Calculated properties

Task: estimate the r2SCAN result for Sn₂Mg₄Ba in P4₂/mnm, #136.
Answer: ε″ (interband, 0.5 eV) 40, ε″ (interband, 0.75 eV) 36, ε″ (interband, 1 eV) 21, ε″ (interband, 1.25 eV) 24, ε″ (interband, 1.5 eV) 28 and ε″ (interband, 2 eV) 26

Task: estimate the r2SCAN result for SnRhRu₂Sc₄ in R-3m, #166.
Answer: ε″ (interband, 3 eV) 12 and ε″ (interband, 5 eV) 12

Q: What does r2SCAN give for Ru₅V₄Mg in P4/mmm, #123?
A: The ε″ (interband, 3 eV) is 30 and the ε″ (interband, 5 eV) is 11.

Task: estimate the r2SCAN result for HfZr6Bi2 in P-62m.
Answer: ε″ (interband, 0.5 eV) 67, ε″ (interband, 0.75 eV) 55, ε″ (interband, 1 eV) 40, ε″ (interband, 1.25 eV) 33, ε″ (interband, 1.5 eV) 31 and ε″ (interband, 2 eV) 22

Q: What does r2SCAN give for Rh₂BiO₅ in Pnma, #62?
A: The ε″ (interband, 3 eV) is 6.7 and the ε″ (interband, 5 eV) is 7.9.

Q: What does r2SCAN give for Mn3ZnGa2 in P4/mmm?
A: The ε″ (interband, 0.5 eV) is 50, the ε″ (interband, 0.75 eV) is 38, the ε″ (interband, 1 eV) is 29, the ε″ (interband, 1.25 eV) is 23, the ε″ (interband, 1.5 eV) is 20 and the ε″ (interband, 2 eV) is 17.

Task: estimate the r2SCAN result for YAl₂ (yttrium dialuminide) in P6₃/mmc, #194.
Answer: ε″ (interband, 0.5 eV) 75, ε″ (interband, 0.75 eV) 52, ε″ (interband, 1 eV) 33, ε″ (interband, 1.25 eV) 27, ε″ (interband, 1.5 eV) 26 and ε″ (interband, 2 eV) 32

Q: What does r2SCAN give for AlAg₃Mg₄ in P4/mmm, #123?
A: The ε″ (interband, 3 eV) is 6.0 and the ε″ (interband, 5 eV) is 1.6.

Q: What does r2SCAN give for Ga₄Cu₃PtCa₂ in P-4m2, #115?
A: The ε″ (interband, 0.5 eV) is 75, the ε″ (interband, 0.75 eV) is 74, the ε″ (interband, 1 eV) is 37, the ε″ (interband, 1.25 eV) is 26, the ε″ (interband, 1.5 eV) is 20 and the ε″ (interband, 2 eV) is 13.

Task: estimate the r2SCAN result for Cr₂B (dichromium boride) in C2/m, #12.
Answer: ε″ (interband, 0.5 eV) 89, ε″ (interband, 0.75 eV) 63, ε″ (interband, 1 eV) 42, ε″ (interband, 1.25 eV) 31, ε″ (interband, 1.5 eV) 32 and ε″ (interband, 2 eV) 32

Q: What does r2SCAN give for Sn₃AlBa in Cmcm, #63?
A: The ε″ (interband, 3 eV) is 18 and the ε″ (interband, 5 eV) is 5.5.

Task: estimate the r2SCAN result for Al₂GaPd₈ in C2/m, #12.
Answer: ε″ (interband, 3 eV) 9.9 and ε″ (interband, 5 eV) 5.5

Q: What does r2SCAN give for AuAgCa₄N₂ in Amm2, #38?
A: The ε″ (interband, 3 eV) is 7.1 and the ε″ (interband, 5 eV) is 4.0.

Q: What does r2SCAN give for Al₃CuSc₃Si₂ in P-62m, #189?
A: The ε″ (interband, 3 eV) is 14 and the ε″ (interband, 5 eV) is 9.6.

Q: What does r2SCAN give for Bi₂AuPd₅ in Pmma, #51?
A: The ε″ (interband, 0.5 eV) is 75, the ε″ (interband, 0.75 eV) is 44, the ε″ (interband, 1 eV) is 31, the ε″ (interband, 1.25 eV) is 25, the ε″ (interband, 1.5 eV) is 23 and the ε″ (interband, 2 eV) is 18.

Task: estimate the r2SCAN result for Al₇Pt₄Sc₃ in C2/m, #12.
Answer: ε″ (interband, 3 eV) 12 and ε″ (interband, 5 eV) 8.5

Q: What does r2SCAN give for InRh₅La₂B₂ in P4/mbm, #127?
A: The ε″ (interband, 0.5 eV) is 45, the ε″ (interband, 0.75 eV) is 30, the ε″ (interband, 1 eV) is 19, the ε″ (interband, 1.25 eV) is 13, the ε″ (interband, 1.5 eV) is 13 and the ε″ (interband, 2 eV) is 16.

Task: estimate the r²SCAN+rVV10 result for PdY₈Ge₃Te₄ in R-3m, #166.
Answer: ε″ (interband, 3 eV) 10 and ε″ (interband, 5 eV) 9.5

Task: estimate the r2SCAN result for Mg3IrPd2Ga3 in P-62m.
Answer: ε″ (interband, 0.5 eV) 88, ε″ (interband, 0.75 eV) 41, ε″ (interband, 1 eV) 37, ε″ (interband, 1.25 eV) 27, ε″ (interband, 1.5 eV) 25 and ε″ (interband, 2 eV) 12

Q: What does r2SCAN give for Rh2ZrIn in I4/mmm?
A: The ε″ (interband, 0.5 eV) is 19, the ε″ (interband, 0.75 eV) is 18, the ε″ (interband, 1 eV) is 18, the ε″ (interband, 1.25 eV) is 18, the ε″ (interband, 1.5 eV) is 19 and the ε″ (interband, 2 eV) is 21.

Task: estimate the r2SCAN result for PdNiMn₆N₂ in P4/mmm, #123.
Answer: ε″ (interband, 0.5 eV) 39, ε″ (interband, 0.75 eV) 27, ε″ (interband, 1 eV) 28, ε″ (interband, 1.25 eV) 24, ε″ (interband, 1.5 eV) 21 and ε″ (interband, 2 eV) 17

Q: What does r2SCAN give for Sn₃AlIr₄La₂ in P-4m2, #115?
A: The ε″ (interband, 3 eV) is 12 and the ε″ (interband, 5 eV) is 7.8.

Task: estimate the r2SCAN result for CoMn₃Ta₂ in R-3m, #166.
Answer: ε″ (interband, 3 eV) 18 and ε″ (interband, 5 eV) 11

Task: estimate the r2SCAN result for Ga₂Zn₂MgBa in P-3m1, #164.
Answer: ε″ (interband, 0.5 eV) 42, ε″ (interband, 0.75 eV) 20, ε″ (interband, 1 eV) 16, ε″ (interband, 1.25 eV) 17, ε″ (interband, 1.5 eV) 19 and ε″ (interband, 2 eV) 30

Q: What does r2SCAN give for Au₂Ni₇La₃ in R-3m, #166?
A: The ε″ (interband, 0.5 eV) is 80, the ε″ (interband, 0.75 eV) is 48, the ε″ (interband, 1 eV) is 46, the ε″ (interband, 1.25 eV) is 39, the ε″ (interband, 1.5 eV) is 30 and the ε″ (interband, 2 eV) is 22.

Q: What does r2SCAN give for ScNbFe4 in F-43m?
A: The ε″ (interband, 0.5 eV) is 31, the ε″ (interband, 0.75 eV) is 32, the ε″ (interband, 1 eV) is 45, the ε″ (interband, 1.25 eV) is 32, the ε″ (interband, 1.5 eV) is 35 and the ε″ (interband, 2 eV) is 30.

Q: What does r²SCAN+rVV10 give for BiPdSb in Pmn2₁, #31?
A: The ε″ (interband, 0.5 eV) is 43, the ε″ (interband, 0.75 eV) is 41, the ε″ (interband, 1 eV) is 34, the ε″ (interband, 1.25 eV) is 32, the ε″ (interband, 1.5 eV) is 34 and the ε″ (interband, 2 eV) is 31.

Q: What does r2SCAN give for hexagonal Laves phase Be₂Fe?
A: The ε″ (interband, 3 eV) is 16 and the ε″ (interband, 5 eV) is 6.9.

Q: What does r2SCAN give for ZnAuLa₂ in Pmma, #51?
A: The ε″ (interband, 3 eV) is 6.2 and the ε″ (interband, 5 eV) is 8.5.

Task: estimate the r2SCAN result for CoMnNbHf in F-43m, #216.
Answer: ε″ (interband, 3 eV) 26 and ε″ (interband, 5 eV) 11

Task: estimate the r2SCAN result for Cu₃Rh₄Sb in I4/mmm, #139.
Answer: ε″ (interband, 3 eV) 14 and ε″ (interband, 5 eV) 5.6

Task: estimate the r2SCAN result for In₂Pd₉Sc in P4/mmm, #123.
Answer: ε″ (interband, 3 eV) 11 and ε″ (interband, 5 eV) 5.8